First-principles data

CTe₂ [Pa-3, cubic] was studied in LDA, where its conventional cell volume (12 atoms) equals 367.5 Å³ and its volume per atom equals 30.63 Å³.

Within GGA-PBEsol, Ba₂GaSi₃ [P-6m2, hexagonal] is found to have a conventional cell volume (Z = 1) of 150.1 Å³.

Cd₄TeSe₂S [I-42m, tetragonal] was studied in r2SCAN+rVV10, where its conventional cell volume (16 atoms) equals 462.6 Å³.

Within Stillinger-Weber (force field), ordered ZnTe₀.₇₅Se₀.₂₅ [P-43m, cubic] is found to have a conventional cell volume of 215.1 Å³, a number of atoms in the cell of 8 and a volume per atom of 26.89 Å³.

TiNiSi₂ [Pmn2₁, orthorhombic] was studied in GGA-PBE, where its conventional cell volume equals 104.9 Å³ and its number of formula units Z equals 2.

Co₄AgPd [P4/mmm, tetragonal] was studied in PET-OMat-S (machine-learned potential), where its conventional cell volume (6 atoms) equals 77.02 Å³.

Ga₂Al₆As₆BiSb [Cm, monoclinic] was studied in PET-MAD-S 1.6 (machine-learned potential), where its conventional cell volume equals 792.3 Å³ and its number of atoms in the cell equals 32.

TlSbTe₂ [R3m, rhombohedral] was studied in GGA-PBEsol, where its conventional cell volume (hexagonal axes, 12 atoms) equals 394.1 Å³.

Zn(OH)F [Pnma] was studied in r²SCAN, where its conventional cell volume (16 atoms) equals 149.3 Å³.

Ga₁₁AlSi₃₆C₃₆N₁₂ [Cm, monoclinic] was studied in r²SCAN, where its conventional cell volume equals 2016 Å³ and its number of formula units Z equals 2.

Within r²SCAN, LuMgAl [Imma, orthorhombic] is found to have a conventional cell volume of 258.2 Å³ and a number of atoms in the cell of 12.

LiNa₂H₆ [P-62m, hexagonal] was studied in PET-OMat-S (machine-learned potential), where its conventional cell volume equals 90.11 Å³ and its number of atoms in the cell equals 9.

Er₃ONS₂ [C2/m, monoclinic] was studied in r²SCAN, where its conventional cell volume (Z = 4) equals 523.0 Å³.

CsKCu₂Cd₂S₄ [Cmm2, orthorhombic] was studied in GGA-PBEsol, where its conventional cell volume equals 499.2 Å³ and its number of atoms in the cell equals 20.

Within r2SCAN+rVV10, HgBe₃Te₄ [P-4m2, tetragonal] is found to have a conventional cell volume (Z = 1) of 201.2 Å³.

MgAgF₄ [I4/mcm, tetragonal] was studied in GGA-PBEsol, where its conventional cell volume equals 279.1 Å³ and its number of atoms in the cell equals 24.

Within r2SCAN+U, Cs₂NaCoO₄ [P2₁/m, monoclinic] is found to have a conventional cell volume of 301.4 Å³ and a number of atoms in the cell of 16.

Sr₂NiCu [P6₃/mmc, hexagonal] was studied in MACE-MPA-0 (machine-learned potential), where its conventional cell volume equals 245.3 Å³ and its number of atoms in the cell equals 8.

Within r²SCAN, TaHg₅ [P4/mmm, tetragonal] (remark: doubtful: it relaxed to a cell whose proportions differ from the given one's by over 8%) is found to have a conventional cell volume (Z = 1) of 139.9 Å³.

Within PET-MAD-S 1.6 (machine-learned potential), ordered AuZn₀.₂₅Cd₀.₇₅ [R-3m, rhombohedral] (remark: doubtful: it relaxed to a cell whose proportions differ from the given one's by over 8%) is found to have a conventional cell volume (hexagonal axes) of 445.4 Å³, a number of atoms in the cell of 24 and a volume per atom of 18.56 Å³.

Within B1WC, Rb₂CdNiF₆ [Fm-3m, cubic] (remark: not the ground state) is found to have a conventional cell volume (40 atoms) of 598.1 Å³ and a volume per atom of 14.95 Å³.

Within HSE, InSBr [P2₁/c, monoclinic] is found to have a conventional cell volume of 374.9 Å³, a number of atoms in the cell of 12 and a volume per atom of 31.24 Å³.

Cu₃PTe₄ [P-43m, cubic] was studied in PET-MAD-S 1.6 (machine-learned potential), where its conventional cell volume equals 206.5 Å³ and its number of formula units Z equals 1.

Within rVV10, C16H22Br6F2P2Sn [P-1] is found to have a conventional cell volume (Z = 1) of 650.4 Å³.